Calculated properties

r2SCAN predicts that rhombohedral CaMgPH (space group R-3m) (under biaxial strain of +2% in the (11-20) plane) has a lowest optical phonon at the zone centre (negative if imaginary) of 114.5 cm⁻¹.
r2SCAN+U+rVV10 predicts that monoclinic Hg3VS2F6 (space group C2/m) (calculated at 300 K) has a cubic forces at classical thermal displacements percent of harmonic of 19, a four phonon percent of heat carrying phonons scattering of 24 and a tunnelling percent of conductivity of 17.
r2SCAN gives monoclinic Ca3Cu2Au4 (space group C2/m) a width of hyperbolic range of 0.00 eV and a mean interband ε2 from 800 to 2500 nm of 22.
PBEsol predicts that a (001)-oriented surface of orthorhombic SrZnSb2 (space group Pnma) (t_film = 11.0 Å) has a calculated band gap of 0.0 eV.